## CaP4 (P21/c)
PBEsol results
remark: doubtful
εs: 13.3